crystal	symmetry	case	theory	remark	surface energy [J/m2]
LaMnSbO6(0001)	P312, trigonal	-	r2SCAN meta-GGA	-	1.4
NaAlTi7O16(012)	Pmm2, orthorhombic	-	r2SCAN meta-GGA	perhaps lowered by a distortion	0.5
MnFe6Ge2	P-3m1	(0001) surface	r2SCAN meta-GGA	-	2.1
CdHg2STe2(100)	Imm2, orthorhombic	thickness t = 6.7 Å	PET-OMat-S (machine-learned potential)	-	0.2